Computed values

BeH$_{2}$ (beryllium dihydride) (No. 136) was studied in r²SCAN, harmonic, at constant volume, where its molar heat capacity at constant volume at 298 K (harmonic, r²SCAN) equals 27.3 J/(mol K).
Within r²SCAN, harmonic, at constant volume, CaCu2Al (P63/mmc) (element: Al) is found to have a molar heat capacity at constant volume at 298 K (harmonic, r²SCAN) of 93.2 J/(mol K).
Within r²SCAN+rVV10, harmonic, at constant volume, Li$_{2}$Ta$_{4}$O$_{11}$ (No. 167) is found to have a molar heat capacity at constant volume at 298 K (harmonic, r²SCAN) of 318 J/(mol K).
Sc$_{8}$As$_{4}$S$_{3}$ (No. 12) was studied in r²SCAN, harmonic, at constant volume, where its molar heat capacity at constant volume at 298 K (harmonic, r²SCAN) equals 344 J/(mol K).
Ti$_{7}$AgAl$_{24}$ (No. 123) was studied in r²SCAN, harmonic, at constant volume, where its molar heat capacity at constant volume at 298 K (harmonic, r²SCAN) equals 698 J/(mol K).
Within r²SCAN, harmonic, at constant volume, Zr$_{2}$NiSi (No. 11) is found to have a molar heat capacity at constant volume at 298 K (harmonic, r²SCAN) of 92.0 J/(mol K).
Experiment gives Cu2Se (phase not stated) a heat capacity of 88.7 J/(mol K) (298 K). Within r²SCAN, harmonic, at constant volume, Cu$_{2}$Se (dicopper selenide) (No. 96) is found to have a molar heat capacity at constant volume at 298 K (harmonic, r²SCAN) of 71.7 J/(mol K).
FeCo2Si6 (P-3m1) was studied in r²SCAN, harmonic, at constant volume, where its molar heat capacity at constant volume at 298 K (harmonic, r²SCAN) equals 191.7 J/(mol K).
Within r²SCAN, harmonic, at constant volume, Na$_{2}$NiBeGa$_{4}$As$_{3}$ (No. 160) is found to have a molar heat capacity at constant volume at 298 K (harmonic, r²SCAN) of 253 J/(mol K).
Within r²SCAN, harmonic, at constant volume, BaCuScTe$_{3}$ (No. 63) is found to have a molar heat capacity at constant volume at 298 K (harmonic, r²SCAN) of 145.8 J/(mol K).
Within r²SCAN+rVV10, harmonic, at constant volume, Zn$_{3}$BeTe$_{4}$ (No. 186) is found to have a molar heat capacity at constant volume at 298 K (harmonic, r²SCAN) of 186.4 J/(mol K).
Na$_{3}$HgF$_{7}$ (No. 8) was studied in r²SCAN, harmonic, at constant volume, where its molar heat capacity at constant volume at 298 K (harmonic, r²SCAN) equals 248 J/(mol K).